formula, symmetry, system, functional, result
NbFeRh2, P4/mmm, "double counting: fixed, kelvin: 600", "PBEsol+DMFT at 600 K with a fixed double counting, paramagnetic", "DMFT-calculated electronic gap of the paramagnet 0.0 eV; DMFT long-time local moment along one axis in the paramagnetic state, maximum over sites 2.7 μB; maximum instantaneous local moment along a single axis (DMFT) 2.89 μB"
FeCoSi, Pnma, "double counting: fixed, kelvin: 600", "PBEsol+DMFT at 600 K with a fixed double counting, paramagnetic", "DMFT-calculated electronic gap of the paramagnet 0.0 eV; m*/m_DFT from DMFT 2.6; electronic specific heat coefficient γ per formula unit from dynamical mean-field theory 34.8 mJ/(mol K²); DMFT long-time local moment along one axis in the paramagnetic state, maximum over sites 1.3 μB; maximum instantaneous local moment along a single axis (DMFT) 2.07 μB"
MnTcO3, R3c, "double counting: following, kelvin: 600", "PBEsol+DMFT at 600 K, paramagnetic", "DMFT-calculated electronic gap of the paramagnet 1.5 eV; DMFT long-time local moment along one axis in the paramagnetic state, maximum over sites 4.8 μB; maximum instantaneous local moment along a single axis (DMFT) 4.84 μB"
CoRh2Zn, Fm-3m, "double counting: fixed, kelvin: 600", "PBEsol+DMFT at 600 K with a fixed double counting, paramagnetic", "DMFT-calculated electronic gap of the paramagnet 0.0 eV; DMFT long-time local moment along one axis in the paramagnetic state, maximum over sites 1.9 μB; maximum instantaneous local moment along a single axis (DMFT) 2.08 μB"
Ti4MnBeSi2, I4/mcm, "double counting: fixed, kelvin: 600", "PBEsol+DMFT at 600 K with a fixed double counting, paramagnetic", "DMFT-calculated electronic gap of the paramagnet 0.0 eV; m*/m_DFT from DMFT 1.4; electronic specific heat coefficient γ per formula unit from dynamical mean-field theory 23.5 mJ/(mol K²); DMFT long-time local moment along one axis in the paramagnetic state, maximum over sites 0.9 μB; maximum instantaneous local moment along a single axis (DMFT) 2.23 μB"
SrNi2Ge, P63/mmc, -, "PBEsol+DMFT at 600 K with a fixed double counting, paramagnetic", "DMFT-calculated electronic gap of the paramagnet 0.0 eV; m*/m_DFT from DMFT 1.2; electronic specific heat coefficient γ per formula unit from dynamical mean-field theory 6.6 mJ/(mol K²); maximum instantaneous local moment along a single axis (DMFT) 0.94 μB; DMFT long-time local moment along one axis in the paramagnetic state, maximum over sites 0.1 μB"
K2NiPdF6, P4/m, "double counting: following, kelvin: 600", "PBEsol+DMFT at 600 K, paramagnetic", "DMFT-calculated electronic gap of the paramagnet 4.0 eV; DMFT long-time local moment along one axis in the paramagnetic state, maximum over sites 1.9 μB; maximum instantaneous local moment along a single axis (DMFT) 1.95 μB"
MgTi2O4, Fd-3m, "double counting: following, kelvin: 600", "PBEsol+DMFT at 600 K, paramagnetic", "DMFT-calculated electronic gap of the paramagnet 0.0 eV; m*/m_DFT from DMFT 2.0; electronic specific heat coefficient γ per formula unit from dynamical mean-field theory 22.7 mJ/(mol K²); DMFT long-time local moment along one axis in the paramagnetic state, maximum over sites 0.5 μB; maximum instantaneous local moment along a single axis (DMFT) 1.34 μB"
Zr4CoNi5Sn4, P-42m, "double counting: fixed, kelvin: 600", "PBEsol+DMFT at 600 K with a fixed double counting, paramagnetic", "DMFT-calculated electronic gap of the paramagnet 0.0 eV; m*/m_DFT from DMFT 2.5; electronic specific heat coefficient γ per formula unit from dynamical mean-field theory 45.6 mJ/(mol K²); DMFT long-time local moment along one axis in the paramagnetic state, maximum over sites 1.1 μB; maximum instantaneous local moment along a single axis (DMFT) 1.60 μB"
L12 MnPt3, Pm-3m, "double counting: fixed, kelvin: 600", "PBEsol+DMFT at 600 K with a fixed double counting, paramagnetic", "DMFT-calculated electronic gap of the paramagnet 0.0 eV; DMFT long-time local moment along one axis in the paramagnetic state, maximum over sites 4.0 μB; maximum instantaneous local moment along a single axis (DMFT) 4.07 μB"
Cs2AgCrI6, Fm-3m, "u: 4.2, double counting: following, kelvin: 600", "PBEsol+DMFT at 600 K with U = 4.2 eV, paramagnetic", "DMFT-calculated electronic gap of the paramagnet 0.7 eV; DMFT long-time local moment along one axis in the paramagnetic state, maximum over sites 3.5 μB; maximum instantaneous local moment along a single axis (DMFT) 3.65 μB"
Mn5Fe4Si3, P-3m1, "double counting: fixed, kelvin: 600", "PBEsol+DMFT at 600 K with a fixed double counting, paramagnetic", "DMFT-calculated electronic gap of the paramagnet 0.0 eV; DMFT long-time local moment along one axis in the paramagnetic state, maximum over sites 2.7 μB; maximum instantaneous local moment along a single axis (DMFT) 3.04 μB"